Simulation summary

Cs2LiScCl6 (R-3m, #166), n-type conduction by r2SCAN with spin–orbit coupling (remark: The electrons are so heavy that they may hop rather than move in bands, which the calculation assumes) => S (300 K, doping 1e+18 cm⁻³) -753 μV/K, S (300 K, doping 1e+19 cm⁻³) -555 μV/K, S (300 K, doping 1e+20 cm⁻³) -357 μV/K, S (300 K, doping 1e+21 cm⁻³) -163 μV/K
LaCuSn (P63/mmc), electrons by HSE06 with spin–orbit coupling => S (300 K, doping 1e+18 cm⁻³) -11 μV/K, S (300 K, doping 1e+19 cm⁻³) -11 μV/K, S (300 K, doping 1e+20 cm⁻³) -11 μV/K
AgCuZnSnSe4 (I-4, #82), n-type conduction by r2SCAN with spin–orbit coupling (remark: The undoped crystal's own electrons and holes change the coefficient by 10 μV/K or more up to 10¹⁸ per cm³ at 600 K and up to 10¹⁹ at 900 K, and the second set's often at heavier doping and lower temperature too. Those values hang on the gap, and on giving electrons and holes the same relaxation time. r2SCAN usually makes a gap too narrow. HSE06 gives these bands a gap of 0.75 eV) => S (300 K, doping 1e+18 cm⁻³) -123 μV/K, S (300 K, doping 1e+19 cm⁻³) -52 μV/K, S (300 K, doping 1e+20 cm⁻³) -55 μV/K
SrIn2P2 (R-3m, #166), valence-band holes by HSE06 with spin–orbit coupling => S (300 K, doping 1e+18 cm⁻³) 332 μV/K, S (300 K, doping 1e+19 cm⁻³) 152 μV/K, S (300 K, doping 1e+20 cm⁻³) 44 μV/K
β-germanium(IV) selenide, n-type conduction by HSE06 hybrid DFT => S (300 K, doping 1e+18 cm⁻³) -518 μV/K, S (300 K, doping 1e+19 cm⁻³) -324 μV/K, S (300 K, doping 1e+20 cm⁻³) -152 μV/K, S (300 K, doping 1e+21 cm⁻³) -22 μV/K
Ba2TeSe3 (Immm, #71), n-type conduction by r2SCAN with spin–orbit coupling (remark: The undoped crystal's own electrons and holes change the coefficient by 10 μV/K or more up to 10²¹ per cm³ at 300 K, up to 10²¹ at 600 K and up to 10²¹ at 900 K, and the second set's often at heavier doping and lower temperature too. Those values, of which some even have their sign reversed, hang on the overlap, and on giving electrons and holes the same relaxation time. r2SCAN can close a real gap. HSE06 gives these bands no gap) => S (300 K, doping 1e+18 cm⁻³) 2 μV/K, S (300 K, doping 1e+19 cm⁻³) 1 μV/K, S (300 K, doping 1e+20 cm⁻³) -5 μV/K
Na2Mg2FeH8 (Pbam, #55), valence-band holes by HSE06 with spin–orbit coupling (remark: The holes are so heavy that they may hop rather than move in bands, which the calculation assumes) => S (300 K, doping 1e+18 cm⁻³) 731 μV/K, S (300 K, doping 1e+19 cm⁻³) 532 μV/K, S (300 K, doping 1e+20 cm⁻³) 336 μV/K, S (300 K, doping 1e+21 cm⁻³) 150 μV/K
Rb6Si2O7 (P21/c, #14), valence-band holes by HSE06 with spin–orbit coupling => S (300 K, doping 1e+18 cm⁻³) 670 μV/K, S (300 K, doping 1e+19 cm⁻³) 472 μV/K, S (300 K, doping 1e+20 cm⁻³) 276 μV/K, S (300 K, doping 1e+21 cm⁻³) 93 μV/K
Cd3Te2Se (Cc, #9), n-type conduction by HSE06 with spin–orbit coupling => S (300 K, doping 1e+18 cm⁻³) -206 μV/K, S (300 K, doping 1e+19 cm⁻³) -68 μV/K
Ge8Te7Se (R3m, #160), n-type conduction by HSE06 with spin–orbit coupling => S (300 K, doping 1e+18 cm⁻³) -319 μV/K, S (300 K, doping 1e+19 cm⁻³) -148 μV/K, S (300 K, doping 1e+20 cm⁻³) -79 μV/K, S (300 K, doping 1e+21 cm⁻³) -51 μV/K
Ca2MgSb2 (Cmc21, #36), valence-band holes by r2SCAN with spin–orbit coupling (remark: The undoped crystal's own electrons and holes change the coefficient by 10 μV/K or more up to 10¹⁸ per cm³ at 900 K, and the second set's often at heavier doping and lower temperature too. Those values hang on the gap, and on giving electrons and holes the same relaxation time. r2SCAN usually makes a gap too narrow. HSE06 gives these bands a gap of 0.85 eV) => S (300 K, doping 1e+18 cm⁻³) 368 μV/K, S (300 K, doping 1e+19 cm⁻³) 182 μV/K, S (300 K, doping 1e+20 cm⁻³) 63 μV/K, S (300 K, doping 1e+21 cm⁻³) 24 μV/K
NdBi2O4I (P4/mmm, #123), valence-band holes by HSE06 hybrid DFT => S (300 K, doping 1e+18 cm⁻³) 606 μV/K, S (300 K, doping 1e+19 cm⁻³) 407 μV/K, S (300 K, doping 1e+20 cm⁻³) 211 μV/K, S (300 K, doping 1e+21 cm⁻³) 55 μV/K
TiFeCoAl (F-43m, #216), n-type conduction by HSE06 with spin–orbit coupling => S (300 K, doping 1e+18 cm⁻³) -710 μV/K, S (300 K, doping 1e+19 cm⁻³) -512 μV/K, S (300 K, doping 1e+20 cm⁻³) -315 μV/K, S (300 K, doping 1e+21 cm⁻³) -130 μV/K
LaPdSbO6 (P312, #149), valence-band holes by HSE06 with spin–orbit coupling => S (300 K, doping 1e+18 cm⁻³) 686 μV/K, S (300 K, doping 1e+19 cm⁻³) 488 μV/K, S (300 K, doping 1e+20 cm⁻³) 298 μV/K, S (300 K, doping 1e+21 cm⁻³) 149 μV/K
double perovskite Ba2SmSbO6, valence-band holes by r2SCAN with spin–orbit coupling => S (300 K, doping 1e+18 cm⁻³) 755 μV/K, S (300 K, doping 1e+19 cm⁻³) 557 μV/K, S (300 K, doping 1e+20 cm⁻³) 360 μV/K, S (300 K, doping 1e+21 cm⁻³) 172 μV/K
Ca6Ge2NF (Fm-3m, #225), n-type conduction by r2SCAN with spin–orbit coupling (remark: The undoped crystal's own electrons and holes change the coefficient by 10 μV/K or more up to 10¹⁸ per cm³ at 600 K and up to 10¹⁹ at 900 K, and the second set's often at heavier doping and lower temperature too. Those values hang on the gap, and on giving electrons and holes the same relaxation time. r2SCAN usually makes a gap too narrow. HSE06 gives these bands a gap of 0.66 eV) => S (300 K, doping 1e+18 cm⁻³) -354 μV/K, S (300 K, doping 1e+19 cm⁻³) -173 μV/K, S (300 K, doping 1e+20 cm⁻³) -60 μV/K
CaGeF6 (Fm-3m, #225), valence-band holes by r2SCAN with spin–orbit coupling (remark: The holes are so heavy that they may hop rather than move in bands, which the calculation assumes) => S (300 K, doping 1e+18 cm⁻³) 840 μV/K, S (300 K, doping 1e+19 cm⁻³) 642 μV/K, S (300 K, doping 1e+20 cm⁻³) 444 μV/K, S (300 K, doping 1e+21 cm⁻³) 245 μV/K
K2AgBi (Cmcm, #63), n-type conduction by HSE06 with spin–orbit coupling => S (300 K, doping 1e+18 cm⁻³) -280 μV/K, S (300 K, doping 1e+19 cm⁻³) -111 μV/K, S (300 K, doping 1e+20 cm⁻³) -50 μV/K
Sr4CaS5 (I4/mmm, #139), valence-band holes by HSE06 with spin–orbit coupling => S (300 K, doping 1e+18 cm⁻³) 533 μV/K, S (300 K, doping 1e+19 cm⁻³) 337 μV/K, S (300 K, doping 1e+20 cm⁻³) 160 μV/K, S (300 K, doping 1e+21 cm⁻³) 55 μV/K
filled skutterudite ThFe4P12, n-type conduction by r2SCAN with spin–orbit coupling (remark: The undoped crystal's own electrons and holes change the coefficient by 10 μV/K or more up to 10¹⁸ per cm³ at 600 K and up to 10¹⁹ at 900 K, and the second set's often at heavier doping and lower temperature too. Those values, of which some even have their sign reversed, hang on the gap, and on giving electrons and holes the same relaxation time. r2SCAN usually makes a gap too narrow. HSE06 gives these bands a gap of 1.05 eV) => S (300 K, doping 1e+18 cm⁻³) -692 μV/K, S (300 K, doping 1e+19 cm⁻³) -494 μV/K, S (300 K, doping 1e+20 cm⁻³) -300 μV/K, S (300 K, doping 1e+21 cm⁻³) -124 μV/K
double perovskite Ca2InNbO6, valence-band holes by r2SCAN with spin–orbit coupling => S (300 K, doping 1e+18 cm⁻³) 775 μV/K, S (300 K, doping 1e+19 cm⁻³) 576 μV/K, S (300 K, doping 1e+20 cm⁻³) 378 μV/K, S (300 K, doping 1e+21 cm⁻³) 184 μV/K
MgSnAsP (I212121, #24), n-type conduction by r2SCAN with spin–orbit coupling => S (300 K, doping 1e+18 cm⁻³) -241 μV/K, S (300 K, doping 1e+19 cm⁻³) -88 μV/K, S (300 K, doping 1e+20 cm⁻³) -70 μV/K
Cu2ZnSiTeS3 (Cm, #8), n-type conduction by HSE06 with spin–orbit coupling => S (300 K, doping 1e+18 cm⁻³) -320 μV/K, S (300 K, doping 1e+19 cm⁻³) -148 μV/K, S (300 K, doping 1e+20 cm⁻³) -67 μV/K
Ruddlesden–Popper Sr4Ti3O10, valence-band holes by HSE06 with spin–orbit coupling => S (300 K, doping 1e+18 cm⁻³) 678 μV/K, S (300 K, doping 1e+19 cm⁻³) 481 μV/K, S (300 K, doping 1e+20 cm⁻³) 294 μV/K, S (300 K, doping 1e+21 cm⁻³) 149 μV/K